{"formula": "Gd3GaO6", "sg": "Cmc21", "xc": "an estimate of Ce³⁺'s light (r2SCAN+U ΔSCF and a learned potential's force constants)", "predicted Stokes shift ΔS of the Ce³⁺ activator [eV]": 0.46, "estimated FWHM of each of the two Ce³⁺ emission bands at room temperature [meV]": 284}